Calculated properties

r2SCAN+rVV10 predicts that triclinic C₃₀H₂₈Co₂N₆O₁₀ [#2] has a stiffness coefficient c45 of 1.9 GPa, a stiffness coefficient c46 of 2.8 GPa and a stiffness coefficient c56 of 1.0 GPa.
DFT (r2SCAN) predicts that orthorhombic Al3 Ca1 Pd2 [#63] has an intraband plasma frequency of 4.41 eV, an RMS Fermi velocity of 5.85 ×10⁵ m/s, a product of resistivity and mean free path of 16.0 ×10⁻¹⁶ Ω m², a plasma frequency along the direction where it is lowest of 3.78 eV, a largest principal value of ωp of 4.73 eV and a ρλ product along the best axis of 14.0 ×10⁻¹⁶ Ω m².
HSE06+SOC predicts that electron carriers in paraelectric hexagonal YGaO₃ has a maximum S²σ/τ at room temperature of 2.4 ×10¹⁰ W/(m K² s), a maximum S²σ/τ at 600 K of 7.0 ×10¹⁰ W/(m K² s) and a maximum S²σ/τ at 900 K of 13 ×10¹⁰ W/(m K² s).
PBEsol+DMFT at 600 K with a fixed double counting, paramagnetic gives MAX-phase Cr₂GaN (double counting: fixed, bands: pbesol, kelvin: 600) a DMFT gap in the paramagnetic phase of 0.0 eV, a DMFT persistent local moment of 2.05 Bohr magnetons and an instantaneous on-site magnetic moment m_inst (DMFT) of 2.74 Bohr magnetons.
DFT (r2SCAN) predicts that trigonal B4 C3 Hf1 Ti4 [#164] has a compression modulus of 251 GPa.
DFT (r2SCAN) predicts that TaCu [P4/nmm] (remark: metallic, and in good metals electrons carry most of the heat) has a Pugh's ductility index (B/G) of 4.74, a longitudinal wave velocity of 4.18 km/s, a transverse acoustic velocity of 1.70 km/s, a vm of 1.92 km/s, a Debye temperature (ΘD) of 233 K and an amorphous limit of the lattice thermal conductivity of 0.70 W/mK.
r2SCAN+D3(BJ) gives a sheet of Bi5SbSe3Te6 [Cm] (2 layers) a cleavage energy Ecl of 0.30 J/m².
DFT (r2SCAN) predicts that trigonal Ge2 Ir1 O6 [#164] (remark: the magnetic order is undecided) has a max. atomic moment of 0.50 Bohr magnetons, a magnetic polarization J of 0.11 T, a magnitude of the spin polarisation of the Fermi-level density of states of 100 % and an energy of the lowest non-ferromagnetic order relative to the ferromagnetic state of 0.0 meV per magnetic atom.
r2SCAN with HSE06 band edges predicts that a Caᵢ center in γ-calcium orthogermanate (in the growth that favours it most) (remark: further charges may be stable) has a defect formation energy E^f for a mid-gap Fermi level of 1.09 eV.
r2SCAN+SOC predicts that orthorhombic Co1 Fe5 Ta6 [#71] has a Co orbital moment for magnetization along the c axis of 0.089 Bohr magnetons and a Co orbital magnetic moment (spin quantization axis along b) of 0.088 Bohr magnetons.
DFT (r2SCAN) gives orthorhombic La1 Mn4 Si2 [#65] a largest on-site spin moment (sphere-integrated) of 3.75 Bohr magnetons.
r2SCAN+rVV10 gives orthorhombic In1 La3 Te6 [#58] a ρ of 6.51 g/cm3, a decomposition energy (negative if stable) of 9 meV/atom and a crystal binding energy relative to isolated atoms of 4.55 eV per atom.